{"compound": "Si2N2O", "space_group": "Cmc21", "system": "Al on Si's site next to C on N's site", "method": "PBE0", "binding energy for Al(Si)⁰ + C(N)⁰ ⇌ (Al(Si)–C(N))⁰ (energy cost of separating the pair) [eV]": 0.10, "binding energy for Al(Si)⁻ + C(N)⁰ ⇌ (Al(Si)–C(N))⁻ (energy cost of separating the pair) [eV]": -0.35, "binding energy for Al(Si)⁻ + C(N)⁻ ⇌ (Al(Si)–C(N))²⁻ (energy cost of separating the pair) [eV]": -1.49}
{"compound": "LiMoO8Sb2", "space_group": "Cmmm", "method": "r2SCAN+U", "effective mass of electrons [m_e]": 0.65}
{"compound": "MoSeTe3W", "space_group": "P-6m2", "method": "r2SCAN shifted to the HSE06 gap + spin-orbit coupling", "n(0)": 3.83, "optical dielectric constant": 14.7, "real part of the complex refractive index at 589 nm": 4.32, "Δn (long-wavelength limit)": 0.811, "double refraction for 589 nm light": 0.820, "photon energy at which the direct absorption coefficient reaches 1 μm⁻¹ [eV]": 1.18}
{"compound": "Co2HfSc", "space_group": "Fm-3m", "method": "DFT (r2SCAN)", "imaginary part of the interband dielectric function at 3 eV": 19, "imaginary part of the interband dielectric function at 5 eV": 13}
{"compound": "PbSe4Sn3", "space_group": "P2_1/m", "method": "phonons at Γ and the response to a field (r2SCAN+rVV10)", "static relative permittivity supplied to AMSET": 34.2, "effective energy of the polar optical phonons [meV]": 20}
{"compound": "HfO6Rb2U", "space_group": "Fm-3m", "method": "DFT (r2SCAN)", "distance to the convex hull [meV/atom]": 30, "cohesive energy (E_coh) [eV/atom]": 6.14, "theoretical density [g cm⁻³]": 7.61, "E_form (SOC) [eV/atom]": -3.124}
{"compound": "BaGe2Pd", "space_group": "Cmcm", "method": "DFT (r2SCAN)", "electronic DOS at the Fermi energy [per eV per atom]": 0.57}
{"compound": "Co2HfSi", "space_group": "Cmcm", "method": "DFT (r2SCAN)", "nearest-neighbour Co–Si distance [angstrom]": 2.32, "nearest-neighbour Hf–Si distance [angstrom]": 2.74}
{"compound": "C13H9NO2", "space_group": "P21", "method": "r2SCAN+rVV10", "b-axis hole mass mh,b [m_e]": 2.6, "hole effective mass along the a axis [m_e]": 3.4}
{"compound": "P3Ru", "space_group": "P-1", "method": "DFT (r2SCAN)", "first moment of the normalized ruthenium partial phonon density of states [cm-1]": 226, "first moment of the normalized phosphorus partial phonon density of states [cm-1]": 358}
{"compound": "AgBGeO4", "space_group": "I-4", "method": "DFT (r2SCAN)", "optical dielectric constant": 3.33, "vibrational part of the static dielectric constant": 4.06, "real part of the refractive index": 1.83, "birefringence": 0.032, "below-bandgap Fresnel reflectance": 0.085, "electronic polarizability αe [Å³ per formula unit]": 8.72}
{"compound": "GaNi2Si3", "space_group": "C222_1", "method": "DFT (r2SCAN)", "number of electrons in occupied 3p states per Si atom": 2.8, "EF-referenced center of mass of the occupied Si 3p partial DOS [eV]": -4.80}
{"compound": "ordered Ba0.8Sr0.2Ag", "space_group": "P4/mmm", "method": "DFT (r2SCAN)", "real dielectric function ε1(633 nm)": 3.4, "ε2 at 633 nm": 5.9}
{"compound": "AsBaBiO5", "space_group": "C2/m", "method": "DFT (r2SCAN)", "E_form [eV/atom]": -1.97}
{"compound": "In3N2Zr7", "space_group": "Cmmm", "method": "DFT (r2SCAN)", "nearest-neighbour Zr–N distance [angstrom]": 2.21, "nearest-neighbour Zr–In distance [angstrom]": 3.13}
{"compound": "Bi2NiPb (001)", "space_group": "Pnma", "system": "without spin polarization", "method": "DFT (r2SCAN)", "surface energy γ [J m⁻²]": 0.16}
{"compound": "Cd2IrNa2O6", "space_group": "C2/m", "method": "DFT (r2SCAN)", "hole effective mass at 2° from the a axis [m_e]": 1.4, "b-axis hole mass mh,b [m_e]": 3.5, "valence-band hole effective mass at an angle of 2° to the reciprocal axis c* [m_e]": 9.2}
{"compound": "F6SrV2", "space_group": "P-31m", "method": "r2SCAN+U and HSE06", "frequency ω of the strongest infrared-active mode [cm-1]": 396, "integrated IR intensity (strongest peak) [km/mol]": 1133, "IR intensity summed over all modes [km/mol]": 1864, "highest longitudinal-optic (LO) polar mode frequency [cm-1]": 517}
{"compound": "Pr3Sn5 (112)", "space_group": "Cmcm", "method": "DFT (r2SCAN)", "surface energy γ [J m⁻²]": 0.64}
{"compound": "C10H9BrClNO2", "space_group": "P21", "method": "r2SCAN+rVV10", "effective mass of electrons [m_e]": 4.20}
{"compound": "La6In2CO", "space_group": "Fm-3m", "method": "DFT (r2SCAN)", "bulk modulus B0 [GPa]": 65}
{"compound": "As2Cu2Na3Rb", "space_group": "Pm", "method": "hybrid DFT (HSE06)", "computed minimum direct energy gap [eV]": 1.43, "computed band gap with SOC [eV]": 1.05}
{"compound": "CaGa4Sc2", "space_group": "Immm", "method": "DFT (r2SCAN)", "volume-normalised absorption cross-section of a small spherical particle in water over 400–700 nm [μm²/μm³]": 19, "volume-normalised absorption cross-section of a small spherical particle in water over 700–1350 nm [μm²/μm³]": 6.5}
{"compound": "B2 NiGa", "space_group": "Pm-3m", "system": "(111) surface, ending in half a plane of Ni over Ga", "method": "DFT (r2SCAN)", "work function φ [eV]": 4.64}